{"compound": "X2-Lu2SiO5", "space_group": "C2/c", "system": "at 600 K", "method": "r²SCAN", "lattice thermal conductivity (kL) [W/m·K]": 2.0, "kL (no isotope scattering) [W/m·K]": 2.0, "lattice thermal conductivity κL for 100 nm grains [W/m·K]": 1.7, "lattice heat diffusivity [mm²/s]": 0.68, "isochoric heat capacity per unit volume [MJ/(m³ K)]": 2.91, "heat-capacity-weighted mean anharmonic linewidth relative to frequency (%)": 3.9}
{"compound": "rhombohedral PdIn2SnO6", "space_group": "No. 146", "method": "r²SCAN", "ρ_calc [g cm⁻³]": 7.257, "average nearest-neighbor distance ⟨dNN⟩ [Å]": 2.104, "cell length a [Å]": 5.474, "c [Å]": 14.57, "⟨dNN⟩ (Pd site, 6-fold coordination) [Å]": 2.236}
{"compound": "tetragonal Nb4CrMoB4", "space_group": "No. 83", "method": "HSE06", "compression modulus [GPa]": 284}
{"compound": "monoclinic Sr2RuSbO6", "space_group": "No. 14", "method": "r²SCAN", "electron density-of-states effective mass [m₀]": 4.5, "effective conduction band density of states (300 K) [per cm³]": 2.4e+20, "energy offset of the next same-spin conduction band [eV]": 0.05, "hole effective mass [m₀]": 12, "hole DOS effective mass [m₀]": 14, "valence-band effective DOS at 300 K [per cm³]": 1.2e+21}
{"compound": "BaS4O13", "space_group": "C2/c", "method": "r²SCAN", "valence-band separation Ev1 − Ev2 [eV]": 0.00}
{"compound": "SrF2(110) on top of SnO2(110), fit 2", "method": "r2SCAN+rVV10 with HSE06 band edges", "valence-band edge of SrF2 above that of SnO2 [eV]": -1.95, "conduction-band edge of SrF2 above that of SnO2 [eV]": 4.27}
{"compound": "1T-TaS2", "space_group": "P-3m1", "system": "+2.4% biaxial strain in the (0001) plane", "method": "HSE06+D3(BJ)", "electronic density of states near the Fermi level (within about 0.2 eV) [states/eV per atom]": 0.468, "average electron speed at the Fermi level [10⁵ m/s]": 5.822, "ΔE vs. the undeformed cell [meV per atom]": 14.80, "average in-plane normal stress (+ tensile, − compressive) [GPa]": 5.389}
{"compound": "rhombohedral Zn2FeV3O8", "space_group": "No. 166", "method": "r2SCAN+U", "calculated Eg [eV]": 0.87}
{"compound": "Zn2In2O5", "space_group": "R3m", "method": "PBEsol", "hole effective mass mh* harmonically averaged over directions [m₀]": 1.776, "arithmetic mean of the Voigt and Reuss shear moduli [GPa]": 45.26, "VRH Young's modulus [GPa]": 123.2, "C11 [GPa]": 224.8, "C12 [GPa]": 151.9}
{"compound": "InOF", "space_group": "Pmmn", "method": "r2SCAN+rVV10", "electric field gradient Vzz at In [×10²¹ V/m²]": 10.3, "asymmetry parameter of the electric field gradient at In": 0.90, "In quadrupolar coupling constant CQ (absolute value) [MHz]": 193, "highest In NQR frequency [MHz]": 29.9, "electric field gradient Vzz at O [×10²¹ V/m²]": 3.52, "asymmetry parameter of the electric field gradient at O": 0.23}
{"compound": "CsSmS2", "space_group": "P63/mmc", "system": "electrons", "method": "r2SCAN + spin-orbit coupling", "maximum S²σ/τ at 300 K [×10¹⁰ W/(m K² s)]": 11, "maximum S²σ/τ at 600 K [×10¹⁰ W/(m K² s)]": 30, "maximum S²σ/τ at 900 K [×10¹⁰ W/(m K² s)]": 51}
{"compound": "rhombohedral Ti4MoC5", "space_group": "No. 166", "method": "r²SCAN", "volume per atom [Å³/atom]": 10.2}
{"compound": "monoclinic SrMnI4", "space_group": "No. 12", "method": "r2SCAN+U+rVV10", "formation energy per atom [eV atom⁻¹]": -1.35}
{"compound": "monoclinic Bi2Se3 (bismuth selenide)", "space_group": "No. 12", "system": "conduction-band electrons", "method": "r2SCAN + spin-orbit coupling", "remark": "The undoped crystal's own electrons and holes change the coefficient by 10 μV/K or more up to 10¹⁸ per cm³ at 600 K and up to 10¹⁹ at 900 K, and the second set's often at heavier doping and lower temperature too. Those values hang on the gap, and on giving electrons and holes the same relaxation time. r2SCAN usually makes a gap too narrow. HSE06 gives these bands a gap of 0.57 eV", "absolute Seebeck coefficient S(T = 300 K) at doping level N = 1e+18 cm⁻³ [μV/K]": -368, "absolute Seebeck coefficient S(T = 300 K) at doping level N = 1e+19 cm⁻³ [μV/K]": -184, "absolute Seebeck coefficient S(T = 300 K) at doping level N = 1e+20 cm⁻³ [μV/K]": -60}
{"compound": "Na3Er2BiTe6", "space_group": "C2/m", "method": "r2SCAN+rVV10", "remark": "4f levels left out", "energy above hull (E_hull) [meV per atom]": 5, "ρ_calc [g cm⁻³]": 6.12, "formation energy with SOC [eV atom⁻¹]": -1.214}
{"compound": "tetragonal ordered Sn0.25Ge0.75", "space_group": "No. 115", "method": "r²SCAN", "density of states at the Fermi energy including spin-orbit interaction [per eV per atom]": 0.03}
{"compound": "CaZn2As2", "space_group": "P-3m1", "system": "-3% biaxial strain in the (0001) plane", "method": "PBE0", "calculated minimum vertical band gap [eV]": 2.312}
{"compound": "tetragonal CrIr2Zn2", "space_group": "No. 139", "method": "r²SCAN", "net magnetization [μB per atom]": 0.00}
{"compound": "hexagonal CaCo2Ga9", "space_group": "No. 191", "method": "r²SCAN", "DOS at EF [per eV per atom]": 0.15}
{"compound": "Hf2ZrCoCu2Al3", "space_group": "Amm2", "method": "r²SCAN", "remark": "metallic, and in good metals electrons carry most of the heat", "B/G ratio": 1.90, "speed of sound (longitudinal) [km s⁻¹]": 5.45, "transverse wave speed cT [km s⁻¹]": 3.03, "mean sound velocity vm [km s⁻¹]": 3.38, "ΘD [K]": 399, "amorphous limit of the lattice thermal conductivity [W/m·K]": 1.0}
{"compound": "amorphous NbN0.45O1.82/4H-SiC stack", "method": "r2SCAN with hybrid band edges", "remark": "a learned potential made the glass", "VBO (hole barrier) [eV]": 1.318}
{"compound": "Cmc21 Ca3Ti2O7(100) on P-4m2 Si3Ge(110) [diamond structure (100)]", "method": "r2SCAN+rVV10 with HSE06 band edges", "valence-band edge of Ca3Ti2O7 above that of Si3Ge [eV]": -3.74, "conduction-band edge of Ca3Ti2O7 above that of Si3Ge [eV]": -0.53}
{"compound": "La2Br5", "space_group": "P21/m", "method": "r2SCAN+rVV10", "elastic constant C11 [GPa]": 41.3, "elastic constant C12 [GPa]": 20.7, "elastic constant C13 [GPa]": 19.8, "elastic constant C22 [GPa]": 55.0, "elastic constant C23 [GPa]": 22.8, "elastic constant C33 [GPa]": 46.6}
{"compound": "tetragonal MgLa2Ir3Ge4", "space_group": "No. 115", "method": "PBEsol", "electronic density of states near the Fermi level (within about 0.4 eV) [states/eV per atom]": 0.592}
{"compound": "orthorhombic HfTi2VO8", "space_group": "No. 21", "method": "PET-OMat-S (machine-learned potential)", "remark": "without LO-TO splitting", "top zone-centre optical mode [1/cm]": 752}
{"compound": "CoCrS3", "space_group": "P21/m", "system": "at 600 K", "method": "r²SCAN", "phonon frequency below which 50% of the heat is carried [1/cm]": 76, "phonon frequency below which 90% of the heat is carried [1/cm]": 184}
{"compound": "Zr2RuPd2Bi2", "space_group": "I4/mmm", "method": "r²SCAN", "remark": "the magnetic order is undecided", "net magnetization [μB per atom]": 0.02}
{"compound": "Sc5Sn3/InP(100) metal-semiconductor junction", "method": "r²SCAN", "interfacial energy σ [J/m2]": -0.94}
{"compound": "orthorhombic Cs2CuF4", "space_group": "No. 64", "method": "r²SCAN", "valence-band effective DOS at 300 K [per cm³]": 8.1e+20, "splitting between the top valence band and the next same-spin band [eV]": 0.08, "energy spacing ΔE between the α- and β-spin valence-band tops [eV]": 0.11}
{"compound": "rhombohedral Rb2CdGeI6", "space_group": "No. 148", "method": "r2SCAN+rVV10", "energy above hull (E_hull) [meV per atom]": 48, "cohesion energy [eV atom⁻¹]": 2.54, "ρ_calc [g cm⁻³]": 4.66, "formation energy with SOC [eV atom⁻¹]": -0.949}
{"compound": "cubic La2CrGa6", "space_group": "No. 225", "method": "r2SCAN + spin-orbit coupling", "orbital magnetic moment of chromium with spins along [1 −1 0] [Bohr magnetons]": -0.024}
{"compound": "rhombohedral Cs2KNp3O12", "space_group": "No. 166", "method": "r2SCAN shifted to the HSE06 gap", "RI at 589 nm (polarization ⊥ c)": 2.25, "n (E ∥ c, λ = 589 nm)": 2.01}